Calculated properties

| crystal | space group | theory | result |
|---|---|---|---|
| ABW-type AlCsO₄Si | - | r²SCAN | C44 53.0 GPa; C55 20.8 GPa; C66 42.1 GPa |
| tetragonal Ni₉Ta₂Zn | P4/mmm | r²SCAN | C11 331 GPa; C12 173 GPa; C13 176 GPa; C33 310 GPa; C44 139 GPa; C66 135 GPa |
| monoclinic As₂K₃S₈Sm | C2/c | r2SCAN+rVV10 | C46 0.3 GPa |
| B2 CoSc | - | r²SCAN | C11 204 GPa; C12 49.7 GPa; C44 60.1 GPa |
| monoclinic CoMn₄O₈ | C2/m | r2SCAN+U | C44 33.4 GPa; C55 31.6 GPa; C66 104 GPa; C15 3.5 GPa; C25 2.3 GPa; C35 5.3 GPa |
| orthorhombic BiInS₅Sr₂ | Cmc2₁ | r2SCAN+rVV10 | C11 105 GPa; C12 28.4 GPa; C13 38.8 GPa; C22 68.3 GPa; C23 37.6 GPa; C33 69.7 GPa |
| trigonal Au₂Ca₃Mg₂P₄ | P-3m1 | r²SCAN | C11 154 GPa; C12 65.5 GPa; C13 30.0 GPa; C33 103 GPa; C44 36.9 GPa; C14 0.3 GPa |
| triclinic F₆FeGe | P-1 | r2SCAN+U | C11 51.9 GPa; C12 1.8 GPa; C13 30.7 GPa; C22 54.2 GPa; C23 28.2 GPa; C33 93.1 GPa |
| cubic CoRhScSn | F-43m | r²SCAN | C11 220 GPa; C12 112 GPa; C44 91.1 GPa |
| La3Au9In2 | Immm | r²SCAN | C44 26.7 GPa; C55 6.4 GPa; C66 20.0 GPa |
| monoclinic Ba₈GaSn₂ | C2/m | r²SCAN | C44 13.1 GPa; C55 6.8 GPa; C66 13.9 GPa; C15 -2.4 GPa; C25 -0.9 GPa; C35 -0.7 GPa |
| ZnGa2Se2S2 | C2 | r²SCAN | C11 103 GPa; C12 37.5 GPa; C13 11.2 GPa; C22 74.5 GPa; C23 36.5 GPa; C33 85.6 GPa |
| triclinic Fe₂O₁₁V₃Zn | P-1 | r2SCAN+U | C24 -0.9 GPa; C25 2.2 GPa; C26 -9.1 GPa; C34 -12.7 GPa; C35 4.6 GPa; C36 6.2 GPa |
| CsGdHgSe3 | Cmcm | r2SCAN+rVV10 | C44 11.6 GPa; C55 19.9 GPa; C66 16.3 GPa |
| monoclinic Li₂Sn(OH)₆·2H₂O | P2₁/c | r2SCAN+rVV10 | C46 2.5 GPa |
| monoclinic As₄CrFe | P2/m | r²SCAN | C46 -3.8 GPa |
| orthorhombic GaMo₂Ti | Ama2 | r²SCAN | C11 367 GPa; C12 122 GPa; C13 116 GPa; C22 303 GPa; C23 171 GPa; C33 289 GPa |
| triclinic C₂H₁₈F₆N₈O₂Si | P-1 | r2SCAN+rVV10 | C24 -0.1 GPa; C25 3.3 GPa; C26 0.1 GPa; C34 -7.0 GPa; C35 -6.4 GPa; C36 -0.7 GPa |
| monoclinic CuLa₂S₄ | P2₁/c | r²SCAN | C11 104 GPa; C12 54.4 GPa; C13 46.8 GPa; C22 119 GPa; C23 36.8 GPa; C33 102 GPa |
| monoclinic AgY₅ | C2/m | r²SCAN | C44 32.7 GPa; C55 25.5 GPa; C66 28.5 GPa; C15 -4.8 GPa; C25 -3.3 GPa; C35 11.1 GPa |
| monoclinic Ge₂Sc₆Se₃Sn | C2/m | r²SCAN | C11 158 GPa; C12 35.2 GPa; C13 31.8 GPa; C22 127 GPa; C23 65.1 GPa; C33 133 GPa |
| LaTaB4 | P6/mmm | r²SCAN | C11 502 GPa; C12 25.5 GPa; C13 98.3 GPa; C33 397 GPa; C44 201 GPa |
| tetragonal BaInLa | P4/nmm | r²SCAN | C11 40.2 GPa; C12 7.1 GPa; C13 18.9 GPa; C33 40.3 GPa; C44 11.3 GPa; C66 14.7 GPa |
| Nd2MgCu2 | P4/mbm | r²SCAN | C11 74.1 GPa; C12 51.9 GPa; C13 50.6 GPa; C33 74.0 GPa; C44 25.1 GPa; C66 17.9 GPa |